Simulation summary

Crystal; Symmetry; Case; Method; Theoretical energy of the lowest unoccupied state relative to the highest occupied state [eV]
Sn₃GeSi; Cm; Vac_{Sn}× center (site 3 of 6), 30 atoms/cell; GGA-PBEsol; 0.000
HgZn3O4; Pmn21; -; HISS; 2.008